Computed values

monoclinic Ru1 Ta5 (space group C2/m, no. 12), +1.5% uniaxial strain parallel to [010] / DFT-PBEsol / lowest zone-centre optic mode frequency (negative when imaginary): 119.5 cm^-1
cubic PbS (100)/cation-ordered rock-salt Li3NbO4 (100) / r2SCAN+rVV10 with HSE06 band edges / valence-band edge of PbS above that of Li3NbO4: 2.71 eV
CdZn3Se4 (space group P-4m2), Cd vacancy / r2SCAN+rVV10 with HSE06 band edges / number of unpaired spins in charge state +2: 0.00 / number of unpaired spins in charge state -1: 1 / number of unpaired spins in charge state -2: 0.00
orthorhombic C4 O1 Ti5 (space group Immm, no. 71) / DFT (r2SCAN) / Fermi-level DOS projected onto Ti 3d orbitals (per eV per Ti atom): 0.43 / Fermi-level DOS projected onto C 2p orbitals (per eV per C atom): 0.084 / Fermi-level DOS projected onto O 2p orbitals (per eV per O atom): 0.065
monoclinic Cu1 F11 Pd1 Zr2 (space group C2/m, no. 12) / DFT (r2SCAN) / total magnetic moment per atom: 0.13 μB/atom
rhombohedral ordered Mg0.5Zn0.5F (space group R-3m, no. 166) / PET-MAD-S 1.6 (machine-learned potential) / V/N: 15.9 Å^3/atom
monoclinic Ce2 Na2 Se6 U1 (space group C2/m, no. 12) / r2SCAN+rVV10 / energy above the ground-state hull: 48 meV per atom / E_coh per atom: 4.82 eV per atom / volumetric mass density: 5.37 g/cm^3 / formation energy E_f calculated with spin–orbit coupling (SOC): -1.801 eV per atom
Ba2GeO4 (space group P21/c), F on O's site, site 4e at 0.3 0.51 0.07 / hybrid DFT (HSE06) / (+/−) defect level above the top of the valence band: 3.92 eV / (+/−) defect level below the bottom of the conduction band: 1.90 eV
Pd2Pt3Cu3 (space group C2/m) / DFT (r2SCAN) / G-modulus: 60.4 GPa / Young's modulus of elasticity: 165 GPa / Poisson's coefficient ν: 0.37 / volumetric mass density: 14.7 g/cm^3 / bulk modulus under hydrostatic loading: 203 GPa / universal elastic anisotropy index: 1.1
Rb3BiNp2O9 (space group P-3m1) / r2SCAN+U / total magnetic moment per atom: 0.00 μB/atom
MgAg9In2 (space group P4/mmm) / DFT (r2SCAN) / mean atoms-in-molecules (AIM) charge on Mg: 1.57 e / mean atoms-in-molecules (AIM) charge on Ag: -0.27 e / mean atoms-in-molecules (AIM) charge on In: 0.43 e
triclinic Cd3 Na14 O20 Sb4 (space group P-1, no. 2) / DFT (r2SCAN) / G-modulus: 45 GPa / Young's modulus of elasticity: 114 GPa
monoclinic Co4 Cs7 Se8 (space group C2/c, no. 15) / hybrid DFT (HSE06) / calculated bandgap energy: 1.23 eV
amorphous Si0.95Al0.05O1.136N0.559 / r2SCAN+rVV10 (remark: a learned potential made the glass) / harmonic cV at 500 K: 0.967 J g⁻¹ K⁻¹ / harmonic cV at 600 K: 1.03 J g⁻¹ K⁻¹
BaCu2Ge2 (space group P4/nmm) / DFT (r2SCAN) / width of the hyperbolic region: 0.00 eV / average interband dielectric loss factor ε″ over the 800–2500 nm band: 24
hexagonal Cu1 Ni6 Ta1 (space group P-6m2, no. 187) / DFT (r2SCAN) / imaginary part of the interband dielectric function at 3 eV: 19 / imaginary part of the interband dielectric function at 5 eV: 9.6
orthorhombic O2 Pb1 Zn1 (space group Pbca, no. 61) / DFT (r2SCAN) / bulk modulus B: 53 GPa
Ru2FeAl (space group Fm-3m) / DFT (r2SCAN) (remark: not the ground state) / stiffness matrix element C12: 169.1 GPa / stiffness matrix element C44: 162.5 GPa / largest on-site spin moment: 3.041 Bohr magnetons / orbital part of the moment on the most strongly magnetic element: 0.064 Bohr magnetons / Poisson's ratio νH in the Hill approximation: 0.263 / polycrystalline P-wave velocity: 6.719 km s⁻¹
orthorhombic N1 Ti2 Zr1 (space group Cmmm, no. 65), (110) face, outermost layer half a plane of Zr, subsurface Ti / DFT (r2SCAN) / E_surf: 2.34 J/m^2
wurtz-stannite Li2CdGeO4 / DFT (r2SCAN) / static dielectric constant κ: 7.2
monoclinic Bi1 Co1 K3 Mg1 O6 (space group C2, no. 5) / PET-OMat-S (machine-learned potential) / lowest zone-centre optic mode frequency (negative when imaginary): 103.1 cm^-1
monoclinic Mn2 Te4 V1 (space group C2/m, no. 12) / r2SCAN with spin–orbit coupling / magnetocrystalline anisotropy K: 0.83 MJ/m³ / magnetic anisotropy energy (MAE): 0.31 meV per magnetic atom / μ₀H_K: 2.9 T / magnetic hardness parameter κ: 1.42 / theoretical maximum energy product: 103 kJ/m³ / spin magnetization μ₀M: 0.72 T
Mg12In3Ga (space group P4/mmm), Zn substituting for Mg (site 4 of 5), 1 in 48 / optB88-vdW / electronic density of states near the Fermi level (within about 0.4 eV): 0.353 states/eV per atom
triclinic Br2 Gd1 S2 (space group P-1, no. 2) / r2SCAN+rVV10 / calculated bandgap energy: 1.73 eV
Zn4O3S (space group I-42m) / hybrid DFT (HSE06) / calculated bandgap energy: 2.35 eV
Cu6NbVTe8 (space group P-42m), Gd on Cu's site, site 2g at 0 0 0.25 / r2SCAN+rVV10 with HSE06 band edges (remark: further charges may be stable; 4f levels left out) / (2+/+) defect level below the bottom of the conduction band: 1.22 eV
CuPt-ordered InGaP2 (space group R3m), P on In's site / DD-RSH-CAM (remark: further charges may be stable) / (2+/+) defect level above the top of the valence band: 0.79 eV / (2+/+) defect level below the bottom of the conduction band: 0.77 eV / (+/0) defect level above the top of the valence band: 1.04 eV / donor ionization energy (+/0): 0.53 eV
Sc6AlGaN2 (space group Fm-3m) / MS1 / E_f: -1.14 eV per atom
Mg3Ru2RhSn3 (space group P-62m) / DFT (r2SCAN) / Fermi-level DOS projected onto Ru 4d orbitals (per eV per Ru atom): 0.85 / Fermi-level DOS projected onto Rh 4d orbitals (per eV per Rh atom): 0.43 / Fermi-level DOS projected onto Sn 5s orbitals (per eV per Sn atom): 0.066 / Fermi-level DOS projected onto Sn 5p orbitals (per eV per Sn atom): 0.43
tetragonal Ca1 Mg3 N4 Si1 (space group I41/a, no. 88), Mn_Mg, crystallographic site 16f, atomic coordinates (0.02, 0.09, 0.06) / hybrid DFT (HSE06) / (2+/+) defect level above the top of the valence band: 0.60 eV / (2+/+) defect level below the bottom of the conduction band: 3.10 eV / (+/0) defect level above the top of the valence band: 1.17 eV / donor ionization energy (+/0): 2.53 eV / acceptor ionization energy (0/−): 3.44 eV / (0/−) defect level below the bottom of the conduction band: 0.27 eV
monoclinic K3 Np1 Pa2 Se6 (space group C2/m, no. 12) / r2SCAN+rVV10 / absolute value of the spin moment μS at the Pa site (SOC included): 1.22 Bohr magnetons / absolute value of the spin moment μS at the Np site (SOC included): 3.65 Bohr magnetons
orthorhombic Ag1 Cr1 S3 Sn1 (space group Cmcm, no. 63) / DFT (r2SCAN) / G-modulus: 25.2 GPa / Young's modulus of elasticity: 65.8 GPa / Poisson's coefficient ν: 0.31 / volumetric mass density: 4.91 g/cm^3 / bulk modulus under hydrostatic loading: 53.3 GPa / universal elastic anisotropy index: 1.2